Q: What does PET-OMat-S (machine-learned potential) give for tetragonal BaZnTiSe4 (#125)?
A: The unit-cell volume (14 atoms) is 426.6 Å³.

Q: What does r²SCAN give for tetragonal KTi4Ta14Re16Bi4 (#123)?
A: The volume of the unit cell (Z = 1) is 720.3 Å³ and the volume per atom is 18.47 Å³.

Task: estimate the LDA result for CuAu-ordered InGaSb2.
Answer: unit cell volume 122.9 Å³ and number of formula units Z 1

Task: estimate the r²SCAN result for CsRbSn2O3 (R-3m).
Answer: volume of the conventional unit cell (hexagonal axes) 527.0 Å³, number of atoms in the cell 21 and volume per atom 25.09 Å³

Q: What does r²SCAN give for monoclinic Zr2AlSi (#11)?
A: The volume of the conventional unit cell (8 atoms) is 150.4 Å³.

Task: estimate the PBEsol result for orthorhombic PbCd4Se5 (#44).
Answer: volume of the unit cell 599.5 Å³ and number of atoms in the cell 20

Task: estimate the r²SCAN result for tetragonal Ru2NiAl3 (#123).
Answer: unit cell volume 76.93 Å³ and number of formula units Z 1

Q: What does PBEsol give for monoclinic Sc2InGaAl2N6 (#5)?
A: The conventional cell volume is 492.4 Å³ and the number of atoms in the cell is 48.

Q: What does r²SCAN give for rhombohedral ThFeH6 (#166)?
A: The volume of the conventional unit cell (hexagonal axes, 24 atoms) is 199.2 Å³.

Q: What does r2SCAN+U give for tetragonal Ba2YCu3O6 (P4/mmm)?
A: The cell volume V (12 atoms) is 176.3 Å³.

Q: What does r²SCAN give for CuAl2 (P-3m1)?
A: The unit-cell volume is 42.85 Å³ and the number of formula units Z is 1.

Q: What does r²SCAN give for hexagonal Zr10Ga3Bi3 (#189)?
A: The volume of the conventional unit cell (16 atoms) is 352.5 Å³.

Task: estimate the r2SCANh result for double perovskite Ca3WO6.
Answer: cell volume (Z = 2) 255.4 Å³

Task: estimate the r²SCAN result for hexagonal ZrRh3Ge2 (#194).
Answer: unit cell volume 183.5 Å³ and number of atoms in the cell 12

Q: What does r²SCAN give for cubic Zr12Co6In (#204)?
A: The unit cell volume (Z = 2) is 731.1 Å³.

Q: What does PET-OMat-S (machine-learned potential) give for trigonal WMoSi2C4 (#156)?
A: The unit cell volume is 92.85 Å³, the number of atoms in the cell is 8 and the volume per atom is 11.61 Å³.

Q: What does r2SCAN+U give for dittmarite-type KNiPO4·H2O?
A: The cell volume V is 215.0 Å³ and the number of atoms in the cell is 20.

Q: What does PBE give for BaMn2S3 (Cmcm)?
A: The cell volume is 546.5 Å³ and the number of formula units Z is 4.

Task: estimate the r2SCAN+rVV10 result for C18H14O4S3 (P21).
Answer: conventional cell volume (78 atoms) 804.2 Å³ and volume per atom 10.31 Å³

Task: estimate the r2SCAN-L result for orthorhombic CsZnAgS2 (#67).
Answer: volume of the conventional unit cell 532.4 Å³ and number of atoms in the cell 20

Q: What does PET-MAD-S 1.6 (machine-learned potential) give for monoclinic Ge3Si3N8 (#5)?
A: The unit-cell volume is 289.6 Å³ and the number of formula units Z is 2.

Task: estimate the PBEsol result for tetragonal BaSrAu2S2Cl2 (#99).
Answer: unit cell volume 187.6 Å³ and number of atoms in the cell 8

Task: estimate the HSE06+D3 result for monoclinic RhClI2 (#12).
Answer: unit-cell volume 486.0 Å³ and number of formula units Z 4

Task: estimate the HSE06 result for rhombohedral Ba5OS4 (#166).
Answer: volume of the conventional unit cell (hexagonal axes, 30 atoms) 906.3 Å³

Task: estimate the N12 result for cubic Sr3AsCl3 (#221).
Answer: cell volume 219.8 Å³ and number of atoms in the cell 7

Q: What does r²SCAN give for tetragonal UPdSb2 (#129)?
A: The unit-cell volume is 189.8 Å³, the number of atoms in the cell is 8 and the volume per atom is 23.72 Å³.

Q: What does HSE06 give for rhombohedral Zr2AgAl3 (#166)?
A: The unit-cell volume (hexagonal axes, Z = 3) is 321.3 Å³.

Q: What does PBE+rVV10L give for tetragonal CrFeZnTl (#99) (remark: not the ground state)?
A: The unit-cell volume (Z = 1) is 63.02 Å³.

Q: What does PBEsol give for rhombohedral LiBiO3 (#167)?
A: The unit cell volume (hexagonal axes, 30 atoms) is 373.7 Å³.

Task: estimate the r2SCAN+rVV10 result for orthorhombic Dy3SnSe2 (#71).
Answer: unit cell volume 305.8 Å³, number of formula units Z 2 and volume per atom 25.48 Å³

Task: estimate the LDA result for monoclinic Ti2NiAs (#11).
Answer: cell volume (Z = 2) 112.7 Å³

Q: What does r2SCAN-L give for orthorhombic Nb3B4 (#71)?
A: The volume of the unit cell is 146.6 Å³ and the number of formula units Z is 2.